Ca2Pd5Sb2 (space group P4/mmm)
functional: r²SCAN
nearest neighbours (Pd–Sb): 2.58 Å
nearest neighbours (Ca–Pd): 2.89 Å
nearest neighbours (Pd–Pd): 2.89 Å

orthorhombic B1 C1 Mn2 Zr1 (space group Cmcm)
functional: r²SCAN
colour CIELAB (L*): 79
colour CIELAB (a*): 0.00
colour CIELAB (b*): 3
colour CIELAB (C*): 3

hexagonal Bi2 Rh1 Sc6 (space group P6̄2m)
functional: r²SCAN
mean Bader charge (Sc): 1.31 e
mean Bader charge (Rh): -3.61 e
mean Bader charge (Bi): -2.12 e

tetragonal Co1 Fe8 O16 Zn3 (space group P4̄m2)
functional: r2SCAN+U and HSE06
largest longitudinal e: 0.01 C/m²
largest longitudinal d: 0.1 pC/N
largest shear d: 0.2 pC/N
size of hydrostatic d: 0.0 pC/N
largest longitudinal g: 0.6 mV m/N
largest thickness coupling k2: 0.0 %

monoclinic Al1 Cu3 Ga2 O6 (space group C2/m)
functional: GGA-PBEsol
density: 5.933 g/cm³
mean distance to the nearest neighbour: 1.874 Å
lattice constant a: 5.077 Å
lattice constant b: 8.794 Å
lattice constant c: 5.927 Å
β of the conventional cell: 106.6 °

Cs2PdS2 (space group Cmc21)
functional: GGA-PBEsol
mean electron effective mass: 0.95 m_e

tetragonal O5 S2 Sc2 Ti2 (space group I4/mmm)
functional: r²SCAN
elastic constant (C11): 270 GPa
elastic constant (C12): 88.3 GPa
elastic constant (C13): 115 GPa
elastic constant (C33): 228 GPa
elastic constant (C44): 47.9 GPa
elastic constant (C66): 101 GPa

monoclinic Ac1 Be1 Ce1 N3 (space group P2₁/m)
functional: r2SCAN shifted to the HSE06 gap
refractive index at 589 nm (at 31° from c): 3.12
refractive index at 589 nm (along b): 3.39
refractive index at 589 nm (at 43° from a): 3.45